Computed values

Formula & Space group & System & Method & Result & observed \\
\hline
CsCoAlO$_4$ & Pna2$_1$, #33 & - & DFT-r2SCAN & ρ$_{calc}$ 3.81 g/cm³; decomposition energy (negative if stable) 108 meV per atom; cohesive energy 4.91 eV atom⁻¹ & - \\
γ-Sr$_2$GeSe$_4$ & - & - & r²SCAN+rVV10 & ρ$_{calc}$ 4.66 g/cm³; decomposition energy (negative if stable) -12 meV per atom; cohesive energy 4.19 eV atom⁻¹ & density = 4.66 g/cm³ (orthorhombic, calculated from lattice parameters) \\
Ti$_2$Ga$_2$C & P6$_3$/mmc, #194 & - & DFT-PBEsol & ρ$_{calc}$ 5.65 g/cm³; density of states at the Fermi energy 0.39 per eV per atom & - \\
Rb$_2$TlPb$_3$F$_9$ & P31m, #157 & - & DFT-PBEsol & ρ$_{calc}$ 6.69 g/cm³ & - \\
CsGeICl$_2$ & Cm, #8 & - & r²SCAN+rVV10 & ρ$_{calc}$ 3.78 g/cm³; decomposition energy (negative if stable) 20 meV per atom; cohesive energy 3.14 eV atom⁻¹ & - \\
LiAlW$_2$N$_4$ & P-3m1, #164 & - & DFT-PBE & ρ$_{calc}$ 10.06 g/cm³; decomposition energy (negative if stable) -14 meV per atom; cohesive energy 6.12 eV atom⁻¹ & - \\
Hf5GaSn2 & I4/mcm & - & DFT-PBE & ρ$_{calc}$ 11.80 g/cm³; decomposition energy (negative if stable) -20 meV per atom; cohesive energy 5.55 eV atom⁻¹; density of states at the Fermi energy 0.87 per eV per atom & - \\
Cd$_3$MgS$_4$ & P-4m2, #115 & - & DFT-PBEsol & ρ$_{calc}$ 4.200 g/cm³; avg. NN distance r$_{NN}$ 2.496 angstrom; cell parameter a 4.101 angstrom; lattice constant c 11.51 angstrom; mean Mg-site bond distance (CN = 4) 2.449 angstrom & - \\
GeAsTe2I & P3m1 & - & r²SCAN+rVV10 & ρ$_{calc}$ 5.86 g/cm³; decomposition energy (negative if stable) 29 meV per atom; cohesive energy 2.80 eV atom⁻¹ & - \\
Li2CdCl4 & Cmmm & - & r²SCAN+rVV10 & ρ$_{calc}$ 3.15 g/cm³; decomposition energy (negative if stable) 15 meV per atom; cohesive energy 3.21 eV atom⁻¹ & - \\
TiNiGa & P6$_3$/mmc, #194 & NSP calculation & DFT-r2SCAN & ρ$_{calc}$ 7.17 g/cm³; cohesive energy 4.59 eV atom⁻¹; density of states at the Fermi energy 0.713 per eV per atom & - \\
Zr$_2$TiVSb$_2$ & P-4m2, #115 & - & DFT-r2SCAN & ρ$_{calc}$ 7.25 g/cm³; decomposition energy (negative if stable) 6 meV per atom; cohesive energy 4.95 eV atom⁻¹; density of states at the Fermi energy 0.52 per eV per atom & - \\
LiPSe$_2$ & Pc, #7 & - & DFT-r2SCAN & ρ$_{calc}$ 3.78 g/cm³; cohesive energy 3.09 eV atom⁻¹ & - \\
Cs$_3$Au$_3$P$_2$ & R-3m, #166 & - & DFT-r2SCAN & ρ$_{calc}$ 6.68 g/cm³; cohesive energy 3.00 eV atom⁻¹ & - \\
TlLuTe$_2$ & P6$_3$/mmc, #194 & - & r²SCAN+rVV10 & ρ$_{calc}$ 7.93 g/cm³; decomposition energy (negative if stable) 5 meV per atom; cohesive energy 4.11 eV atom⁻¹ & TlLuTe2 (α-NaFeO2 type, R-3m): density = 7.73 g/cm³ (X-ray density) \\
MnPdF4 & Cmmm & - & r²SCAN+U & ρ$_{calc}$ 4.79 g/cm³ & - \\
CaGaSnH & P3m1 & - & r²SCAN+rVV10 & ρ$_{calc}$ 4.77 g/cm³; decomposition energy (negative if stable) 21 meV per atom; cohesive energy 3.25 eV atom⁻¹ & - \\
Mg$_5$Pd$_4$Pt$_2$Hg & P4mm, #99 & - & DFT-r2SCAN & ρ$_{calc}$ 9.89 g/cm³; decomposition energy (negative if stable) 55 meV per atom; cohesive energy 3.74 eV atom⁻¹; density of states at the Fermi energy 0.22 per eV per atom & - \\
NaTiO(AsO4) & P21/c & - & DFT-r2SCAN & ρ$_{calc}$ 3.89 g/cm³; decomposition energy (negative if stable) -32 meV per atom; cohesive energy 5.17 eV atom⁻¹ & - \\
Ga5GeP3S & C2221 & - & DFT-r2SCAN & ρ$_{calc}$ 4.33 g/cm³; decomposition energy (negative if stable) 12 meV per atom; cohesive energy 3.58 eV atom⁻¹ & - \\
Li2CrO3 & Cmc21 & - & r²SCAN+U & ρ$_{calc}$ 2.98 g/cm³; decomposition energy (negative if stable) 78 meV per atom & - \\
Zr$_4$NbSiB$_2$ & I4/mcm, #140 & - & DFT-r2SCAN & ρ$_{calc}$ 6.37 g/cm³; decomposition energy (negative if stable) 88 meV per atom; cohesive energy 6.42 eV atom⁻¹; density of states at the Fermi energy 0.68 per eV per atom & - \\
Sc$_3$C$_2$Cl & P-3m1, #164 & - & DFT-r2SCAN & ρ$_{calc}$ 3.58 g/cm³; decomposition energy (negative if stable) -70 meV per atom; cohesive energy 5.96 eV atom⁻¹ & - \\
YTa$_4$B$_4$ & Immm, #71 & - & DFT-PBE & ρ$_{calc}$ 11.87 g/cm³; decomposition energy (negative if stable) 169 meV per atom; cohesive energy 7.42 eV atom⁻¹; density of states at the Fermi energy 0.62 per eV per atom & - \\
MgNi2Cl6 & C2/m & - & r²SCAN+U & ρ$_{calc}$ 2.99 g/cm³; decomposition energy (negative if stable) 5 meV per atom & - \\
Au$_2$Bi & Fd-3m, #227 & - & DFT-PBE & ρ$_{calc}$ 15.16 g/cm³; decomposition energy (negative if stable) -40 meV per atom; cohesive energy 2.93 eV atom⁻¹; density of states at the Fermi energy 0.22 per eV per atom & density = 15.891 g/cm³ (maldonite, Cu2Mg type, 298 K, X-ray density) \\
FeRhSi & Pnma & - & DFT-r2SCAN & ρ$_{calc}$ 8.04 g/cm³; cohesive energy 5.42 eV atom⁻¹; density of states at the Fermi energy 0.46 per eV per atom & - \\
Co$_3$FeSe$_4$S$_4$ & R3, #146 & - & DFT-r2SCAN & ρ$_{calc}$ 6.13 g/cm³; decomposition energy (negative if stable) 47 meV per atom; cohesive energy 3.76 eV atom⁻¹; density of states at the Fermi energy 0.28 per eV per atom & - \\
lead nickelate & Pnma, #62 & - & r²SCAN+rVV10 & ρ$_{calc}$ 9.45 g/cm³; cohesive energy 4.45 eV atom⁻¹; density of states at the Fermi energy 0.11 per eV per atom & - \\
LiMgGa & P-62m, #189 & - & DFT-PBEsol & ρ$_{calc}$ 3.19 g/cm³; density of states at the Fermi energy 0.28 per eV per atom & - \\
CsPaTe$_3$ & Pm-3m, #221 & - & r²SCAN+rVV10 & ρ$_{calc}$ 6.00 g/cm³; decomposition energy (negative if stable) 8 meV per atom; cohesive energy 4.17 eV atom⁻¹ & - \\
LiCoAs & Pnma, #62 & - & DFT-r2SCAN & ρ$_{calc}$ 5.76 g/cm³; decomposition energy (negative if stable) 13 meV per atom; cohesive energy 3.51 eV atom⁻¹; density of states at the Fermi energy 0.51 per eV per atom & - \\